Computed values

Within DFT (r2SCAN), the (0001) surface plane of Zr$_{7}$Ba$_{2}$O$_{16}$ (R-3, No. 148) (3 O termination above 3 Zr) is found to have a surface energy γ of 1.3 J m⁻².